V₂Cr₄O₉ (P-3c1), temperature: 600 K by r²SCAN+U => lattice thermal conductivity 9.0 W/(m K), isotopically pure lattice thermal conductivity 9.1 W/(m K), lattice thermal conductivity in 100 nm grains 6.7 W/(m K), lattice thermal diffusivity 2.3 mm²/s, isochoric heat capacity 3.85 MJ/(m³ K), heat capacity weighted anharmonic linewidth percent of frequency 2.0
MnBiCa₂O₆ (Cmc2₁), temperature: 300 K by r²SCAN+U => lattice thermal conductivity (a) 1.9 W/(m K), lattice thermal conductivity (b) 1.0 W/(m K), lattice thermal conductivity (c) 2.9 W/(m K)